Formula, Space group, Functional, net magnetization [Bohr magnetons per atom]
BaEuI2Br2, P2/c, r2SCAN+rVV10, 1.2
Rb2Rh(CO3)2, C2/m, r2SCAN, 0.0
Hf3VFe4, P4/mmm, N12, 0.1
Mn2InCr3Se8, R-3m, HSE06, 1.4